First-principles data

| Crystal | Symmetry | Theory | Result |
|---|---|---|---|
| monoclinic TlBaAsS4 | P21/m | r2SCAN+rVV10 | electron DOS effective mass 0.60 m_e; effective density of states for electrons at T = 300 K 1.2e+19 cm^-3; energy separation to the next conduction band 0.74 eV; hole effective mass m_p* 0.98 m_e; hole DOS effective mass 3.6 m_e; effective DOS N_v (T = 300 K) 1.7e+20 cm^-3 |
| rhombohedral C8H24F6N2Tc | R-3 | r2SCAN+rVV10 | electron DOS effective mass 34 m_e; effective density of states for electrons at T = 300 K 5e+21 cm^-3; gap to the next-higher conduction band in the same spin channel 0.00 eV; exchange splitting between the conduction band minima of the two spin channels 1.34 eV; hole DOS effective mass 32 m_e; effective DOS N_v (T = 300 K) 4.5e+21 cm^-3 |
| Ba2GdUO6 | C2/m | r2SCAN+U | electron DOS effective mass 1.9 m_e; effective density of states for electrons at T = 300 K 6.4e+19 cm^-3; gap to the next-higher conduction band in the same spin channel 0.05 eV; exchange splitting between the conduction band minima of the two spin channels 0.24 eV; hole DOS effective mass 34 m_e; effective DOS N_v (T = 300 K) 5e+21 cm^-3 |
| rhombohedral Na4InIr3S8 | R-3m | r2SCAN | electron DOS effective mass 1.1 m_e; effective density of states for electrons at T = 300 K 3e+19 cm^-3; energy separation to the next conduction band 0.09 eV; hole effective mass m_p* 1.8 m_e; hole DOS effective mass 4.4 m_e; effective DOS N_v (T = 300 K) 2.3e+20 cm^-3 |
| monoclinic Ca2PCl | C2/c | r2SCAN+rVV10 | electron DOS effective mass 1.2 m_e; effective density of states for electrons at T = 300 K 3.1e+19 cm^-3; energy separation to the next conduction band 0.00 eV; hole effective mass m_p* 1.1 m_e; hole DOS effective mass 1.1 m_e; effective DOS N_v (T = 300 K) 3e+19 cm^-3 |
| tetragonal SrHfN2 | I-42d | r2SCAN | electron DOS effective mass 0.43 m_e; effective density of states for electrons at T = 300 K 7e+18 cm^-3; energy separation to the next conduction band 0.82 eV; hole effective mass m_p* 1.5 m_e; hole DOS effective mass 4.8 m_e; effective DOS N_v (T = 300 K) 2.6e+20 cm^-3 |
| SrLaCu2AmO6 | I4mm | r2SCAN | electron DOS effective mass 4.0 m_e; effective density of states for electrons at T = 300 K 2e+20 cm^-3; gap to the next-higher conduction band in the same spin channel 0.02 eV; hole effective mass m_p* 4.9 m_e; hole DOS effective mass 5.3 m_e; effective DOS N_v (T = 300 K) 3.1e+20 cm^-3 |
| NaH3 | C2/m | r2SCAN+rVV10 | electron DOS effective mass 1.1 m_e; effective density of states for electrons at T = 300 K 2.9e+19 cm^-3; energy separation to the next conduction band 1.07 eV; hole effective mass m_p* 1.6 m_e; hole DOS effective mass 3.5 m_e; effective DOS N_v (T = 300 K) 1.6e+20 cm^-3 |
| LaSe2Br2 | P-1 | r2SCAN+rVV10 | electron DOS effective mass 3.5 m_e; effective density of states for electrons at T = 300 K 1.7e+20 cm^-3; energy separation to the next conduction band 1.67 eV; hole effective mass m_p* 0.68 m_e; hole DOS effective mass 5.7 m_e; effective DOS N_v (T = 300 K) 3.4e+20 cm^-3 |
| Ca2SiS8O28 | P21/c | r2SCAN | electron DOS effective mass 0.76 m_e; effective density of states for electrons at T = 300 K 1.7e+19 cm^-3; energy separation to the next conduction band 0.39 eV; hole effective mass m_p* 9.8 m_e; hole DOS effective mass 11 m_e; effective DOS N_v (T = 300 K) 9.6e+20 cm^-3 |
| tetragonal Cs2EuMgSb2 | P-4m2 | r2SCAN+rVV10 | electron DOS effective mass 0.38 m_e; effective density of states for electrons at T = 300 K 5.8e+18 cm^-3; gap to the next-higher conduction band in the same spin channel 0.35 eV; hole DOS effective mass 47 m_e; effective DOS N_v (T = 300 K) 8.1e+21 cm^-3; E(VB) − E(VB−1) in the spin channel of the valence-band maximum 0.00 eV |
| NaPuSnCl6 | P-31c | r2SCAN+rVV10 | electron DOS effective mass 10 m_e; effective density of states for electrons at T = 300 K 8e+20 cm^-3; gap to the next-higher conduction band in the same spin channel 0.00 eV; exchange splitting between the conduction band minima of the two spin channels 1.53 eV; hole DOS effective mass 26 m_e; effective DOS N_v (T = 300 K) 3.2e+21 cm^-3 |